First-principles data

* CuI4KLi2 (I-42m): r²SCAN + SOC SOC-corrected r2SCAN band gap 3.14 eV
* Ba7H12I2 (P-6): r²SCAN barium 5p occupation number per atom 6.0, centre of gravity of the occupied Ba 5p states with respect to the top of the valence band -11.71 eV, hydrogen 1s occupation number per atom 1.7, centre of gravity of the occupied H 1s states with respect to the top of the valence band -0.91 eV, iodine 5p occupation number per atom 5.7, centre of gravity of the occupied I 5p states with respect to the top of the valence band -2.26 eV
* SbAs3Te6 (P21/m): r²SCAN+rVV10 G-modulus 8.7 GPa, Young modulus 23.3 GPa, Poisson ratio 0.34, mass per unit volume 5.90 g/cm³, bulk modulus −V(∂P/∂V) 22.5 GPa, universal anisotropy index A^U 13
* Sr2MnPaS6 (P21/c): r²SCAN band center ε_3p − E_F of occupied S states -2.28 eV
* HfPt3Se5Te3 (P3m1), S atom occupying a Te lattice site (site 2 of 3), 1-in-9 replacement: rVV10 energy of substitution -1.38 eV
* L21 GaNi2V: r²SCAN G-modulus 49 GPa, Young modulus 136 GPa
* Ba3Zn2As4 (C2/m), holes: r²SCAN + SOC (remark: The undoped crystal's own electrons and holes change the coefficient by 10 μV/K or more up to 10²⁰ per cm³ at 300 K, up to 10²⁰ at 600 K and up to 10²⁰ at 900 K, and the second set's often at heavier doping and lower temperature too. Those values, of which some even have their sign reversed, hang on the overlap, and on giving electrons and holes the same relaxation time. r2SCAN can close a real gap. HSE06 gives these bands no gap) thermopower at 600 K for a doping level of 1e+18 cm⁻³ -11 μV K⁻¹, thermopower at 600 K for a doping level of 1e+19 cm⁻³ -9 μV K⁻¹, thermopower at 600 K for a doping level of 1e+20 cm⁻³ 10 μV K⁻¹, thermopower at 600 K for a doping level of 1e+21 cm⁻³ 22 μV K⁻¹
* NaI(100) (Fm-3m) on Ag2ZnSiS4(010) (Pc): r²SCAN+rVV10 work of separation 0.278 J/m2, shortest nearest-neighbour distance across the interface 2.76 Å, interface dipole potential -0.893 eV
* AlMo2N4W (P3m1), neutral Mo vacancy defect (site 1 of 2), 32 atoms per supercell, pure elements as reference: GGA-PBEsol energy of formation 1.58 eV
* SnS(100) (Pnma) on MgAl2Se4(0001) (R-3m): r²SCAN+rVV10 work of separation 0.25 J/m2, shortest nearest-neighbour distance across the interface 3.59 Å, interface dipole potential 0.13 eV
* B1 TeY, neutral Te vacancy defect, tellurium chemical potential at its upper limit: r²SCAN+rVV10 energy of formation 3.31 eV
* Ti3Zn5 (Cmmm): r²SCAN first-neighbor distance r(Ti–Zn) 2.76 Å, Ti–Ti nearest-neighbor distance 2.77 Å, Zn–Zn nearest-neighbor distance 2.77 Å
* CoNSr2 (P4/mmm): r²SCAN θ_CW -818 K
* VFeAu (I4mm): r²SCAN resistivity–mean free path product along the worst axis 22.4 ×10⁻¹⁶ Ω m², spin polarization of the current 36 %
* Al3As3InSb (P3m1), neutral As on the In site, 32-atom supercell: r²SCAN computed widest DOS gap near the Fermi level E_F 0.512 eV, computed HOMO-LUMO gap 0.512 eV
* (210)-oriented rock-salt ClNa surface (Fm-3m), a half layer of ClNa termination above ClNa, from the bulk band edges: HSE surface ionization energy 7.63 eV [experiment: ClNa (Fm-3m): surface ionisation energy 8.54 eV (photoelectric threshold)]